Simulation summary

* RbSrSb (space group Pnma): r2SCAN+rVV10 shifted to the HSE06 gap refractive index n_a at 589 nm 3.15, n_b(589 nm) 3.01, refractive index for 589 nm light polarised parallel to the c-axis 3.02
* RbMg2PuCl8 (space group P-1): r2SCAN+rVV10 shifted to the HSE06 gap refractive index at 589 nm in a direction 31° from the a axis 1.63, refractive index (589 nm, 43° from c) 1.64, refractive index at 589 nm in a direction 4° from the b axis 1.65
* U3PaTl3S8 (space group R-3m): r2SCAN+rVV10 shifted to the HSE06 gap ordinary index n_o at 589 nm (E ⊥ c) 1.77, refractive index for 589 nm light polarised parallel to the c-axis 2.64